Simulation summary

formula & symmetry & theory & result \\
\hline
Sr3YScAs4 & Cm & r²SCAN & density ρ 4.46 g/cm³; decomposition energy (negative if stable) 57 meV per atom; E_coh 4.25 eV per atom; DOS(EF) 0.02 per eV per atom \\
Sc2Ru5B2As & P4/mbm & r²SCAN & worst-axis ρ0λ 23.6 ×10⁻¹⁶ Ω m² \\